Computed values

compound	space group	case	functional	E_f(V_Te) at the surface [eV]
scandium(III) telluride (Sc₂Te₃)	#166	element: Te	r²SCAN+D4	3.33